Task: estimate the r2SCAN+U result for PtMnAsO6 (C2/c).
Answer: magnetic moment 0.4 μB per atom

Task: estimate the r2SCANh result for LiTa3O8 (C2/c).
Answer: magnetic moment 0.0 μB per atom

Q: What does GGA-PBEsol give for AlCrTi4C2 (11-20) (P-6m2) (d_slab = 7.5 Å)?
A: The magnetic moment is 0.0 μB per atom.

Task: estimate the r2SCAN+U result for MoVLiO4Cl (P2_1/m).
Answer: magnetic moment 0.0 μB per atom

Q: What does r2SCAN+U+rVV10 give for Fe2AgRbCl8 (C2/m)?
A: The magnetic moment is 0.0 μB per atom.

Task: estimate the HSEsol result for Bi2Ge3O9 (P6_3/m).
Answer: magnetic moment 0.0 μB per atom

Q: What does r2SCAN+rVV10 give for Sc2BaSb2 (I4/mmm)?
A: The magnetic moment is 0.4 μB per atom.

Q: What does r²SCAN give for InRuCa3P4 (P2_1/m)?
A: The magnetic moment is 0.0 μB per atom.

Task: estimate the r2SCAN+rVV10 result for Sn2UTl3S6 (C2/m).
Answer: magnetic moment 0.0 μB per atom

Q: What does r2SCAN+rVV10 give for FeSb2Se4 (C2/m)?
A: The magnetic moment is 0.0 μB per atom.

Q: What does r2SCAN+rVV10 give for PuSBr (Pmmn)?
A: The magnetic moment is 0.0 μB per atom.

Task: estimate the r²SCAN result for Co6Ge2B (Amm2).
Answer: magnetic moment 0.0 μB per atom

Q: What does r²SCAN give for AlTlGe2O6 (I4_1/a)?
A: The magnetic moment is 0.0 μB per atom.

Task: estimate the r²SCAN result for IrAcNa2O6 (P2_1/c).
Answer: magnetic moment 0.0 μB per atom

Q: What does r²SCAN give for Pt4PdRh3 (I4/mmm)?
A: The magnetic moment is 0.5 μB per atom.

Task: estimate the r2SCAN+U result for V7RuSr16O32 (C2/m).
Answer: magnetic moment 0.0 μB per atom

Task: estimate the r²SCAN result for BaZnOS (barium zinc oxysulfide) (Cmcm).
Answer: magnetic moment 0.0 μB per atom

Task: estimate the r²SCAN result for BiZn2Ba7 (P1).
Answer: magnetic moment 0.0 μB per atom

Q: What does r²SCAN give for ordered InAs0.25P0.75 (I-42m)?
A: The magnetic moment is 0.0 μB per atom.

Q: What does r²SCAN give for PbZn3Nd (I4mm) (remark: 4f moments left out)?
A: The magnetic moment is 0.0 μB per atom.

Task: estimate the r2SCAN+rVV10 result for ScCeBr5 (P2_1/m).
Answer: magnetic moment 0.3 μB per atom

Task: estimate the r²SCAN result for BaMgIrAl2 (P4/mmm).
Answer: magnetic moment 0.1 μB per atom

Task: estimate the r²SCAN result for Li6MgIn2 (Pnnm).
Answer: magnetic moment 0.0 μB per atom

Task: estimate the r²SCAN result for Al4Rh6CsAs2 (P4/mmm).
Answer: magnetic moment 0.0 μB per atom